DFT results

We ran r2SCAN+U on the barium lanthanum iron oxide Ba2LaFe2O7 (space group I4/mmm, no. 139) and found that its unit cell volume is 329.0 Å³ and its number of formula units Z is 2. We ran DFT (r2SCAN) on intermetallic NbCoAl (space group Imma, no. 74) and found that its unit cell volume is 169.4 Å³, its number of atoms in the cell is 12 and its volume per atom is 14.12 Å³. When SrSi6N8 (space group Imm2, no. 44) is calculated with DFT (r2SCAN), the unit cell volume is 351.9 Å³, the number of formula units Z is 2 and the volume per atom is 11.73 Å³. When the copper manganese oxide Cu3Mn3O8 (space group P4_32_12, no. 96) is calculated with r2SCAN+U, the volume of the unit cell is 571.8 Å³ and the number of formula units Z is 4. When the barium yttrium gold oxide Ba2YAuO4 (space group P4/mmm, no. 123) is calculated with DFT (r2SCAN), the cell volume V is 160.3 Å³ and the number of atoms in the cell is 8. When intermetallic Ta2Au (space group Fmmm, no. 69) is calculated with DFT (r2SCAN), the unit-cell volume is 210.7 Å³ and the number of atoms in the cell is 12. When the barium strontium oxide BaSr3O4 (space group Cmmm, no. 65) is calculated with vdW-DF2, the unit cell volume is 312.5 Å³ and the number of formula units Z is 2. When intermetallic NbAu2 (space group P6/mmm, no. 191) is calculated with PET-MAD (a learned potential that was trained on r2SCAN), at its own relaxed structure and not DFT's, the cell volume V is 51.78 Å³ and the number of formula units Z is 1. We ran DFT (r2SCAN) on intermetallic UAgCu4 (space group F-43m, no. 216) (remark: not the ground state; doubtful) and found that its conventional cell volume (Z = 4) is 362.9 Å³. We ran r2SCAN+rVV10 on the calcium carbide Ca2C3 (space group C2/m, no. 12) and found that its unit cell volume is 144.3 Å³ and its number of formula units Z is 2. We ran DFT (r2SCAN) on the manganese cobalt boride MnCoB2 (space group Pmc2_1, no. 26) and found that its cell volume V is 64.16 Å³ and its number of formula units Z is 2. We ran DFT (r2SCAN) on the gold tin germanide Au5SnGe (space group P4/mmm, no. 123) and found that its unit cell volume is 134.8 Å³, its number of formula units Z is 1 and its volume per atom is 19.26 Å³. We ran SevenNet-0+D3(BJ) (machine-learned potential) on YTeH (space group P-6m2, no. 187) and found that its unit cell volume (3 atoms) is 55.88 Å³. When intermetallic Zr2Cu4ZnAl (space group P-3m1, no. 164) is calculated with r2SCAN+rVV10, the cell volume V is 120.2 Å³ and the number of atoms in the cell is 8. We ran r2SCAN+rVV10 on NaCl-type magnesium telluride and found that its volume of the unit cell is 208.1 Å³ and its number of formula units Z is 4. We ran rev-vdW-DF2 on diamond (carbon) and found that its cell volume is 45.36 Å³ and its number of atoms in the cell is 8.